Formula & Symmetry & System & Functional & Remark & Result \\
\hline
tetragonal WNb$_4$Si$_3$ & #140 & - & r2SCAN & - & density 8.46 g/cm³; decomposition energy (negative if stable) -7 meV atom⁻¹; cohesive energy 6.60 eV atom⁻¹; DOS at the Fermi level 0.53 per eV per atom \\
orthorhombic SnFe$_2$S$_4$ & #62 & temperature: 300, grain: 50, mass of: Sn, mass: 28.1 & Boltzmann equation in r²SCAN, with Sn's mass set to 28.1 & without scattering by spins & r2SCAN Boltzmann-transport lattice thermal conductivity κ$_{lat}$ at 300 K, averaged over x, y and z, with the mass of one element artificially changed 0.97 W m⁻¹ K⁻¹; phonon thermal conductivity κ$_{ph}$ in the highest-κ direction at 300 K, from the Boltzmann equation with r2SCAN and a modified mass for one element 1.16 W m⁻¹ K⁻¹; minimum over directions of the lattice thermal conductivity κ$_l$ at 300 K from r2SCAN Boltzmann transport with mass substitution on one element 0.78 W m⁻¹ K⁻¹; r2SCAN-BTE phonon thermal conductivity anisotropy factor (highest/lowest direction) at 300 K after changing the atomic mass of one element 1.47; κ$_{lat}$ (avg., isotopically pure, 300 K, r2SCAN-BTE, mass of one element modified) 0.98 W m⁻¹ K⁻¹; a-axis lattice thermal conductivity κ$_{lat}$ at 300 K with mass substitution on one element (r2SCAN, phonon BTE) 0.78 W m⁻¹ K⁻¹ \\
CoZn3YBaO7 & #36 & - & r²SCAN+U & - & electron density-of-states effective mass 7.3 mₑ; 300 K effective density of conduction-band states N$_C$ 4.9e+20 cm^-3; energy separation to the next conduction band of the same spin 0.00 eV; m$_h$* 2.7 mₑ; hole DOS mass m$_{dh}$ 4.4 mₑ; effective density of states in the valence band at 300 K 2.3e+20 cm^-3 \\
Ca13Rh2 & P-1 & - & r2SCAN & - & Rh-site V$_{zz}$ -0.70 ×10²¹ V/m²; quadrupole asymmetry parameter for rhodium 0.80 \\